Computed values

At the r2SCAN+rVV10 level, orthorhombic Bi3AlS6 [No. 36] shows a ΔEf of -0.62 eV atom⁻¹.
According to r2SCAN+rVV10, triclinic Ca35ZrN12Te18 [No. 1] has a ΔEf of -1.55 eV atom⁻¹.